DFT results

Compound; Space group; System; Functional; Conduction band minimum below the vacuum level [eV]
SnPt2Se6; P-31m; sheet, 1 layer; rev-vdW-DF2; 4.47
BeGeP2(101) surface; I-42d; top layer a half-occupied layer of P, then Be, from the bulk band edges; DFT (r2SCAN); 3.91